CaCoFeGe2 in I-4m2 by PET-OMat-S (machine-learned potential) => conventional cell volume (10 atoms) 166.1 Å³
Ti3Ru in Cmcm by optB88-vdW => conventional cell volume 248.5 Å³, number of formula units Z 4
TlMnCl3 in Pnma by r2SCAN+rVV10 => conventional cell volume (20 atoms) 488.8 Å³
MgCa3O4 in P-43m by hybrid DFT (HSE06) => conventional cell volume (8 atoms) 128.7 Å³